{"formula": "TaY6O12", "sg": "R-3", "xc": "r2SCAN shifted to the HSE06 gap", "ordinary index n_o at 589 nm (E ⊥ c)": 2.86, "n_c(589 nm)": 2.41}
{"formula": "Cr2MnNiO6", "sg": "R3", "xc": "r2SCAN+U shifted to the HSE06 gap", "ordinary index n_o at 589 nm (E ⊥ c)": 2.61, "n_c(589 nm)": 2.63}
{"formula": "Ce2TlLiS4", "sg": "Cmcm", "xc": "r2SCAN+rVV10 shifted to the HSE06 gap", "refractive index at 589 nm for light polarized along a": 2.30, "refractive index n_b at 589 nm": 2.29, "n_c(589 nm)": 2.26}
{"formula": "CaTeO4", "sg": "Pbcn", "xc": "r2SCAN shifted to the HSE06 gap", "refractive index at 589 nm for light polarized along a": 1.79, "refractive index n_b at 589 nm": 1.85, "n_c(589 nm)": 1.84}